Calculated properties

Crystal; Space group; Theory; Volume of the conventional unit cell [Å³]; Number of formula units Z
ZnTcO3; Pca21; r²SCAN; 420.0; 8